First-principles data

| compound | space group | method | remark | electron mobility along the field by Monte Carlo [cm²/(V s)] | mean energy of electrons at 100 kV/cm [eV] | mean velocity of electrons over their first 50 nm at 100 kV/cm [10⁷ cm/s] | drift velocity of electrons at 100 kV/cm [10⁷ cm/s] |
|---|---|---|---|---|---|---|---|
| MgMoN2 | P6_3/mmc | ensemble Monte Carlo (on r²SCAN's valleys corrected by HSE06) | with couplings borrowed from higher states | 270 | 0.068 | 1.07 | 1.12 |